We ran r2SCAN+D4 on hexagonal Ga4SSe3 [P63mc, #186] and found that its εs is 8.7.
We ran r2SCAN+U and HSE06 on trigonal BiCrO6Te [P-31c, #163] and found that its εs is 22.0.